Computed values

* LaRuPN (space group P4/nmm): r2SCAN average La Bader charge 1.76 e, average Ru Bader charge -0.26 e, average P Bader charge 0.46 e, average N Bader charge -1.97 e
* B4Ir3La2Rh2 (space group Fmmm, orthorhombic): r2SCAN average La Bader charge 1.58 e, average Rh Bader charge -0.28 e, average Ir Bader charge -0.82 e, average B Bader charge -0.03 e
* InLa2Mg (space group P4/mmm, tetragonal): r2SCAN average La Bader charge 0.96 e, average Mg Bader charge -0.32 e, average In Bader charge -1.61 e
* Cs2HPZn (space group P2_1/m, monoclinic): r2SCAN+rVV10 average Cs Bader charge 0.73 e, average Zn Bader charge 0.45 e, average P Bader charge -1.33 e, average H Bader charge -0.57 e
* GeLu2O5 (space group P2_1/c, monoclinic): r2SCAN average Lu Bader charge 2.24 e, average Ge Bader charge 2.44 e, average O Bader charge -1.38 e